First-principles data

hybrid DFT (HSE06) run on SnB2TiO6 in R-3, No. 148, Zr_Ti defect, 1 out of 4 (remark: doubtful: the cells may differ in a second way, such as a distortion that only some of them made, so their differences needn't come from the stated change) finished: ΔE_sub = -1.29 eV
optB88-vdW run on TiSnPt2Se8 in P-1, No. 2, Cl_Se defect (site 4 of 4), 1 out of 16 finished: ΔE_sub = -1.32 eV
DFT-PBEsol run on BeZn4Te5 in R3m, No. 160, Li_Zn defect (site 3 of 4), 1 out of 16 finished: ΔE_sub = -0.07 eV
rev-vdW-DF2 run on Mg5PdZn2 in Fmmm, No. 69, Cu_Pd defect, 1 out of 4 (remark: doubtful: it includes the strain energy of another functional's geometry) finished: ΔE_sub = 1.38 eV
vdW-DF3-opt2 run on La2AuCu4Si3 in C222, No. 21, Sb_Si defect (4-fold site), 1 out of 9 (remark: doubtful: it includes the strain energy of another functional's geometry) finished: ΔE_sub = -0.30 eV
HSE06+D3(BJ) run on ZnP2O4H4 in Pmma, F substituting for O (2-fold site), 1 in 16 finished: ΔE_sub = 2.55 eV
r2SCAN+rVV10 run on WMoS2Se2, Cl_S defect (next to 2 Mo and 1 W) in a sheet, 1 out of 12 (remark: doubtful) finished: ΔE_sub = 1.18 eV
MACE-MPA-0 (machine-learned potential) run on MoAl5 in R-3c, No. 167, Li_Mo defect, 1 out of 8 finished: ΔE_sub = 1.92 eV